Calculated properties

Q: What does r2SCAN meta-GGA give for monoclinic Ca7Mn16BeAs16 (No. 8)?
A: The conventional cell volume (Z = 2) is 1707 Å³.

Q: What does r2SCAN meta-GGA give for Cd3Mg4O7 (Imm2)?
A: The volume of the unit cell is 380.7 Å³, the number of formula units Z is 2 and the volume per atom is 13.60 Å³.

Q: What does PBE+D3 give for rhombohedral K4CdAs2 (No. 166)?
A: The conventional cell volume (hexagonal axes) is 815.6 Å³ and the number of formula units Z is 3.

Q: What does GGA-PBEsol give for monoclinic ordered Al0.5Ga0.5As (No. 8)?
A: The cell volume (24 atoms) is 547.6 Å³.

Task: estimate the r²SCAN+D3(BJ) result for monoclinic LuGaCl6 (No. 5).
Answer: unit cell volume 408.7 Å³, number of atoms in the cell 16 and volume per atom 25.55 Å³

Q: What does GGA-PBEsol give for orthorhombic Hf2Au3Al3 (No. 38)?
A: The unit cell volume is 277.0 Å³ and the number of atoms in the cell is 16.

Q: What does PET-MAD-S 1.6 (machine-learned potential) give for rock-salt ZnO (Fm-3m)?
A: The volume of the unit cell is 77.49 Å³ and the number of formula units Z is 4.

Q: What does HSE06+D3(BJ) give for rhombohedral TiSnPtS6 (No. 146)?
A: The conventional cell volume (hexagonal axes, 27 atoms) is 527.6 Å³.

Q: What does r2SCAN meta-GGA give for orthorhombic ordered Ba0.5Sr0.5Cu2O4 (No. 65)?
A: The cell volume is 412.4 Å³ and the number of atoms in the cell is 28.

Q: What does GGA-PBEsol give for orthorhombic Rb2CuCl4 (rubidium tetrachlorocuprate(II)) (No. 64)?
A: The cell volume V (28 atoms) is 766.1 Å³.

Q: What does r2SCAN meta-GGA give for monoclinic SrGa2O4 (strontium gallate) (No. 5)?
A: The unit cell volume is 406.7 Å³, the number of atoms in the cell is 28 and the volume per atom is 14.53 Å³.

Task: estimate the r2SCAN meta-GGA result for tetragonal SrHN (No. 107).
Answer: unit-cell volume (6 atoms) 85.89 Å³ and volume per atom 14.32 Å³

Task: estimate the GGA-PBEsol result for chalcopyrite silver selenogallate.
Answer: unit cell volume 388.8 Å³ and number of atoms in the cell 16

Task: estimate the r2SCAN meta-GGA result for Au2Pd3NiIn2 (Amm2).
Answer: unit cell volume (16 atoms) 258.7 Å³

Q: What does r2SCAN meta-GGA give for rhombohedral Ca3Ni8Pt (No. 166)?
A: The unit cell volume (hexagonal axes) is 527.0 Å³, the number of formula units Z is 3 and the volume per atom is 14.64 Å³.

Q: What does PBE+D3(BJ) give for monoclinic ScNbS2Se2 (No. 6)?
A: The unit-cell volume (Z = 1) is 126.8 Å³.